DFT results

r2SCAN meta-GGA predicts that LiSr2Nb3O10 (I-4m2) has a unit cell volume of 428.2 Å³ and a number of formula units Z of 2. r²SCAN+U predicts that monoclinic AlIrV$_{2}$O$_{8}$ (C2/m) has a unit cell volume of 558.7 Å³ and a number of atoms in the cell of 48.